Calculated properties

TaSi2 (I4/mmm) by DFT-r2SCAN -> Fermi velocity (RMS average) 8.70 10⁵ m/s, plasma frequency along the a axis 6.24 eV, plasma frequency ω_p along b 6.24 eV, ħω_p,c 5.10 eV
CuMnCaAs2 (I-4m2, tetragonal) by DFT-r2SCAN -> bare plasma frequency ω_pl 3.51 eV, root-mean-square Fermi velocity 6.61 ×10⁵ m/s, bulk resistivity × electron mean free path 27.1 ×10⁻¹⁶ Ω m², min. plasma freq. 3.48 eV, max. plasma freq. 3.56 eV, ρλ product along the best axis 27.0 ×10⁻¹⁶ Ω m²
Sc2Gd2Ge2O (I4/mmm, tetragonal) by DFT-r2SCAN -> principal EFG component V_zz at the Gd site 2.39 ×10²¹ V/m², asymmetry parameter of the electric field gradient at Gd 0.00, Gd quadrupolar coupling magnitude 73.3 MHz, highest ν_NQR(Gd) 36.7 MHz, principal EFG component V_zz at the Sc site -3.72 ×10²¹ V/m², asymmetry parameter of the electric field gradient at Sc 0.13
SnCdAg2SeS3 (Cm, monoclinic) by DFT-r2SCAN -> shear modulus 14 GPa, Young's modulus E 39 GPa
In5IrY3 (P-62m, hexagonal) by DFT-r2SCAN -> D(E_F) with spin-orbit interaction 0.34 per eV per atom
WCuIrRh (I-4m2) by DFT-PBEsol -> lowest ω_opt(Γ) (< 0 if imaginary) 135.8 cm⁻¹
IrCo14Fe (Amm2, orthorhombic) by r2SCAN + spin-orbit coupling -> m_orb(Fe) for M ∥ c 0.067 μ_B, m_orb(Ir) for M ∥ c 0.061 μ_B, orbital magnetic moment of iron with spins along the a axis 0.059 μ_B, orbital magnetic moment of iridium with spins along the a axis 0.052 μ_B
CdZnSSe (Pmc21, orthorhombic) by PET-OMAD-S (machine-learned potential) -> V/N 23 Å³/atom
In2Ag3O4 (R-3m, rhombohedral) by DFT-r2SCAN -> V/N 14 Å³/atom
Ga2Au2Pd3 (C2/m, monoclinic), -3% uniaxial strain along [001], other dimensions held by HSE12s -> calculated energy gap 0.0 eV
Pt2Rh3Co2 (Cmmm, orthorhombic) by DFT-r2SCAN -> principal EFG component V_zz at the Co site 3.69 ×10²¹ V/m², asymmetry parameter of the electric field gradient at Co 0.04, Co quadrupolar coupling magnitude 37.5 MHz, highest ν_NQR(Co) 8.04 MHz
In2Ag2Te3Se (C2, monoclinic), Mg interstitial defect by r2SCAN+rVV10, against HSE06's band edges -> donor level below the CBM 0.08 eV, min(E_T − E_V, E_C − E_T) for the deepest defect level 0.08 eV